First-principles data

With r2SCAN, we obtain for Ir$_8$Nb in I4/mmm, #139 (remark: metallic, and in good metals electrons carry most of the heat) a K/G of 1.63, a v$_l$ of 5.58 km s⁻¹, a shear sound velocity of 3.24 km s⁻¹, a Debye-averaged speed of sound of 3.59 km s⁻¹, a Debye temperature of 438 K and a minimum phonon thermal conductivity of 1.1 W m-1 K-1.

Calculations on type IV GdKP$_4$O$_{12}$ with r2SCAN yield a distance to the convex hull of 0.0 meV/atom, a cohesive energy per atom of 5.57 eV/atom and a density of 3.51 g/cc.

Calculations on P-3m1 Ti2O(0001) on Fd-3m Pd13Te3(111) with r2SCAN+rVV10 yield a W$_{sep}$ of 4.45 J/m², a shortest interatomic distance across the interface of 2.41 Å and a contact potential difference of -0.06 eV.

With r2SCAN, we obtain for Ir$_3$Co$_3$V$_2$ in Pmmm, #47 an elastic constant C$_{11}$ of 394 GPa, an elastic constant C$_{12}$ of 160 GPa, an elastic constant C$_{13}$ of 171 GPa, an elastic constant C$_{22}$ of 415 GPa, an elastic constant C$_{23}$ of 180 GPa and an elastic constant C$_{33}$ of 370 GPa.

With r2SCAN, we obtain for AgCu2TaS4 in P-42m a peak center of the strongest Raman line of 414 1/cm, a % of total integrated Raman intensity in the dominant peak of 38, a Raman efficiency of the strongest peak of 970 ×10⁻⁹ per cm per sr, a Raman efficiency (total) of 2500 ×10⁻⁹ per cm per sr and a mean ε$_∞$ of 5.31.

With r2SCAN, we obtain for Ga$_2$InLa$_5$ in I4/mcm, #140 a density of states at the Fermi energy of 0.96 per eV per atom.

Calculations on La$_6$CO$_3$N$_2$ in C2/m, #12 with r2SCAN yield an ε′(633 nm) of 1.4 and an imaginary part of the dielectric function at 633 nm of 2.4.

With r2SCAN+U, we obtain for Zr$_2$MnNaF$_{11}$ in C2/m, #12 an electron density-of-states effective mass of 16 m0, a conduction-band effective DOS at 300 K of 1.5e+21 cm⁻³, a separation between the lowest conduction band and the next one of the same spin of 0.00 eV, a valence band DOS mass of 28 m0, a valence band effective density of states N$_v$ at 300 K of 3.6e+21 cm⁻³ and a spacing between the uppermost valence band and the next one of like spin of 0.02 eV.